Pb₂BiTaO₆ (R3̄) by r2SCAN shifted to the HSE06 gap -> threshold energy for direct absorption of 1 per micrometer 3.40 eV, calculated absorption onset energy minus bandgap 0.55 eV, threshold energy for direct absorption of 10 per micrometer 3.75 eV, α at 589 nm (direct transitions only) 0.00 per μm, ideal solar cell efficiency η (thickness L = 0.5 μm, direct absorption) 1.6 %
cubic LaSn₃(100) contact to rhombohedral AgInO₂(011̄2) by r2SCAN+rVV10 with HSE06 band edges (remark: this method failed a lab check: a barrier's change between two metals on one substrate) -> Schottky barrier Φn -0.197 eV, Schottky barrier Φp 1.81 eV
cubic ErSb(100)/cubic BaZrO₃(100) interface by r2SCAN+rVV10 (remark: this method failed a lab check: work of separation) -> work of separation per unit area 1.18 J m⁻²
Tm(OH)₂Cl (Pnma) by r2SCAN+rVV10 -> shear elastic modulus 38.9 GPa, Young's modulus 97.5 GPa, Poisson's coefficient ν 0.25, density 5.89 g/cm^3, bulk modulus under hydrostatic loading 62.3 GPa, universal anisotropy factor AU 0.72
CdZnSeS (P3m1), electrons as charge carriers by r2SCAN + spin-orbit coupling -> 600 K Seebeck coefficient when doped to 1e+18 carriers per cubic centimeter -341 μV K⁻¹, 600 K Seebeck coefficient when doped to 1e+19 carriers per cubic centimeter -161 μV K⁻¹, 600 K Seebeck coefficient when doped to 1e+20 carriers per cubic centimeter -51 μV K⁻¹
Ag₂CdGeS₄ (I4̄2m), hole transport by r2SCAN + spin-orbit coupling (remark: The undoped crystal's own electrons and holes change the coefficient by 10 μV/K or more up to 10¹⁸ per cm³ at 900 K, and the second set's often at heavier doping and lower temperature too. Those values hang on the gap, and on giving electrons and holes the same relaxation time. r2SCAN usually makes a gap too narrow. HSE06 gives these bands a gap of 1.63 eV) -> 600 K Seebeck coefficient when doped to 1e+18 carriers per cubic centimeter 724 μV K⁻¹, 600 K Seebeck coefficient when doped to 1e+19 carriers per cubic centimeter 526 μV K⁻¹, 600 K Seebeck coefficient when doped to 1e+20 carriers per cubic centimeter 331 μV K⁻¹, 600 K Seebeck coefficient when doped to 1e+21 carriers per cubic centimeter 155 μV K⁻¹
Ca2SiSe4 (Pnma) by r2SCAN+rVV10 -> stiffness matrix element C11 46.5 GPa, stiffness matrix element C12 32.1 GPa, stiffness matrix element C13 26.5 GPa, stiffness matrix element C22 60.8 GPa, stiffness matrix element C23 31.3 GPa, stiffness matrix element C33 80.9 GPa
SrLaAgSe2S (Cmcm) by r2SCAN+rVV10 shifted to the HSE06 gap -> n∞ 2.53, electronic contribution to the dielectric constant 6.42, index of refraction at 589 nm 2.73, double refraction at long wavelengths 0.051, double refraction for 589 nm light 0.062, threshold energy for direct absorption of 1 per micrometer 2.84 eV
Y₂FeC₂ (C2/m) by DFT-r2SCAN -> work of adhesion at the interface with Al(111) calculated with the r2SCAN functional 1.64 J m⁻², r2SCAN interface energy with Al(111) 0.52 J m⁻², r2SCAN wetting ratio with Al(111) 0.868
SiAs₅ (P2/m), gap: HSE06, wavelength: 589, thickness: 500 by an independent-particle absorption spectrum (r2SCAN, shifted to HSE06's gap) -> calculated optical absorption edge minus bandgap 0.24 eV, index of refraction at 589 nm 4.09, double refraction for 589 nm light 0.446
C₁₃H₁₃ClN₂O (P1̄) by r2SCAN+rVV10 -> absolute value of eQV_zz/h at the chlorine nucleus 2.56 MHz, highest Cl NQR frequency 1.39 MHz
α-SnS (Pnma), In on Sn's site, in the growth that favours it most by r2SCAN+rVV10 with HSE06 band edges -> E_form (EF at midgap) 0.53 eV
Mg3PdIn2 (Cmmm) by DFT-r2SCAN -> EFG tensor eigenvalue Vzz for Pd 1.98 ×10²¹ V/m², EFG asymmetry (Pd) 0.27, absolute value of eQV_zz/h at the palladium nucleus 31.6 MHz, highest Pd NQR frequency 9.35 MHz
Sr₂Zn₂O₂TeSe (P3m1) by DFT-r2SCAN -> Sr-projected ⟨ωph⟩ 126 cm^-1, Zn-projected ⟨ωph⟩ 154 cm^-1, O-projected ⟨ωph⟩ 369 cm^-1, Te-projected ⟨ωph⟩ 109 cm^-1, Se-projected ⟨ωph⟩ 134 cm^-1
AlGa₃Sn₄S₄ (Pm) by HSEsol (remark: doubtful: the cell's symmetry or starting geometry may have kept it from a lower structure) -> electronic density of states near the Fermi level (within about 0.4 eV) 0.281 states/eV per atom
Hf2PtS4Se2 (P3m1) by r2SCAN+D3(BJ) -> average volume per atom 22 Å³/atom
ZrTaCo₂ (P2₁/m) by DFT-r2SCAN -> Ta–Co nearest-neighbor distance 2.53 Å, Zr–Co nearest-neighbor distance 2.66 Å
BaSr₂Pt (Cmcm) by r2SCAN+rVV10 -> ε2^inter(0.5 eV) 43, ε2^inter(0.75 eV) 38, ε2^inter(1 eV) 28, ε2^inter(1.25 eV) 20, ε2^inter(1.5 eV) 16, ε2^inter(2 eV) 9.8
AcOBr (P4/nmm) by DFT-r2SCAN -> strongest infrared line wavenumber 281 cm^-1, intensity of the strongest infrared line 1143 km/mol, total integrated IR intensity 1655 km/mol, max. polar LO freq. 500 cm^-1
Tl₂BaPuBr₈ (P2/m) by r2SCAN+rVV10 -> mh* along a 1.8 m0, effective mass of holes in the b direction 3.3 m0, effective hole mass along the ab-plane normal 12 m0
Rb₂Na₂InTi₄SbTe₈ (Cm) by DFT-r2SCAN (remark: the magnetic order is undecided) -> largest atomic magnetic moment 1.04 μB, net magnetization 0.09 T, magnitude of the spin polarization at the Fermi level 84 %, energy of the lowest non-ferromagnetic order relative to the ferromagnetic state 0.0 meV per magnetic atom
ScPdAuGa (F4̄3m) by DFT-r2SCAN -> Sc 3d projected DOS at the Fermi level (states/eV per Sc atom) 0.72, Pd 4d projected DOS at the Fermi level (states/eV per Pd atom) 0.26, Au 5d projected DOS at the Fermi level (states/eV per Au atom) 0.12, Ga 4s projected DOS at the Fermi level (states/eV per Ga atom) 0.049, Ga 4p projected DOS at the Fermi level (states/eV per Ga atom) 0.46
BaCoSn3 (I4mm) by DFT-r2SCAN -> number of electrons in occupied 5p states per Ba atom 5.9, Ba 5p-band center vs. EF (occupied states) -13.53 eV, number of electrons in occupied 3d states per Co atom 8.1, Co 3d-band center vs. EF (occupied states) -1.35 eV, number of electrons in occupied 5s states per Sn atom 1.6, Sn 5s-band center vs. EF (occupied states) -7.11 eV
Ni₈PtP₂ (Cm) by DFT-r2SCAN -> electronic density of states N(EF) with SO coupling 0.80 per eV per atom, atomization energy per atom with SOC 4.64 eV/atom